Simulation summary

| compound | symmetry | theory | remark | result |
|---|---|---|---|---|
| PtTe2 (platinum ditelluride) | P63mc | r²SCAN+rVV10 | - | unit cell volume (Z = 2) 158.3 Å³; volume per atom 26.38 Å³ |
| MgO | Pm-3n | DFT-r2SCAN | - | unit cell volume 173.3 Å³; number of formula units Z 6; volume per atom 14.44 Å³ |
| HfCrN2 | P4/mmm | DFT-r2SCAN | - | unit cell volume (4 atoms) 42.30 Å³ |
| HfZrN2 | P4/mmm | optB88-vdW | - | unit cell volume 47.99 Å³; number of formula units Z 1; volume per atom 12.00 Å³ |
| Ti2SiO6 | C2 | MACE-MPA-0 (machine-learned potential) | - | unit cell volume (Z = 2) 311.4 Å³ |
| Cu3AgZn2Si2Se8 | C2 | DFT-HSE06 | - | unit cell volume (Z = 2) 710.3 Å³ |
| Al2Nb2Ti | P4/mbm | DFT-r2SCAN | - | unit cell volume 170.1 Å³; number of formula units Z 2 |
| Cd5Se4Te | R3m | Stillinger-Weber (force field) | - | unit cell volume (hexagonal axes) 865.8 Å³; number of formula units Z 3 |
| In8Hg | I4/mmm | DFT-r2SCAN | - | unit cell volume (18 atoms) 465.8 Å³ |
| C15 yttrium dialuminide | - | DFT (LDA) | - | unit cell volume (Z = 8) 458.4 Å³; volume per atom 19.10 Å³ |
| NiAu | P4/nmm | DFT-PBEsol | - | unit cell volume (Z = 2) 54.90 Å³ |
| Hf2Lu4O7N2 | C2/m | DFT-r2SCAN | - | unit cell volume 379.2 Å³; number of formula units Z 2 |
| ThZrIr2Sb2 | I-42d | r²SCAN+D4 | - | unit cell volume (Z = 4) 555.8 Å³ |
| CaYCo2N2 | P-4m2 | DFT-r2SCAN | - | unit cell volume 87.96 Å³; number of formula units Z 1 |
| Pd2Al13 | P-1 | DFT-r2SCAN | - | unit cell volume 232.7 Å³; number of formula units Z 1 |
| La4NiPt3Si4 | C2 | r²SCAN+rVV10+SOC | - | unit cell volume 515.8 Å³; number of atoms in the cell 24; volume per atom 21.49 Å³ |
| Au2TlSb | Pm | DFT-r2SCAN | - | unit cell volume (Z = 1) 93.01 Å³; volume per atom 23.25 Å³ |
| Cd2ZnBeSeTe3 | Amm2 | DFT-r2SCAN | - | unit cell volume (16 atoms) 457.0 Å³ |
| Ge5Se4Te | C2/m | DFT-r2SCAN | - | unit cell volume 462.3 Å³; number of formula units Z 2 |
| PtTe | R-3m | revPBE | - | unit cell volume (hexagonal axes) 296.8 Å³; number of atoms in the cell 12; volume per atom 24.73 Å³ |
| Zn2Y | Imma | DFT-HSE06 | - | unit cell volume (12 atoms) 243.9 Å³ |
| Sb (elemental antimony) | I41/amd | PET-OMAD-S (machine-learned potential) | - | unit cell volume (4 atoms) 112.8 Å³ |
| Sc2YGe4 | Immm | DFT-PBEsol | - | unit cell volume 271.7 Å³; number of atoms in the cell 14 |
| AlRuBa2O6 | Fm-3m | DFT-HSE06 | not the ground state | unit cell volume (40 atoms) 486.7 Å³ |